DFT results

ZnInBrCl2 (P21/m, No. 11)
functional: HSE06
calculated band gap E_g: 3.8 eV

fluorite-type SiO2 (Fm-3m)
functional: rSCAN
calculated band gap E_g: 2.7 eV
expt.: SiO2 (amorphous, fused silica): band gap = 8.9 eV